With r2SCAN+rVV10 with HSE06 band edges, we obtain for TiO2(112) (I41/amd) with a MoO3(100) overlayer a VBM of the film relative to the substrate of -1.78 eV and a CBM of the film relative to the substrate of -2.17 eV.

Calculations on trigonal SiO2(10-10) with a Cr2O3(01-12) overlayer with r2SCAN+rVV10 with HSE06 band edges yield a VBM of the film relative to the substrate of 1.53 eV and a CBM of the film relative to the substrate of -1.79 eV.

Calculations on TeO3(10-11) with an AlGaN2(010) [wurtzite (10-10)] overlayer with r2SCAN+rVV10 with HSE06 band edges yield a VBM of the film relative to the substrate of 2.08 eV and a CBM of the film relative to the substrate of 3.33 eV.

Calculations on monoclinic Al2O3(100) with a NaCl(100) overlayer with r2SCAN+rVV10 with HSE06 band edges yield a VBM of the film relative to the substrate of 0.0338 eV and a CBM of the film relative to the substrate of 0.0811 eV.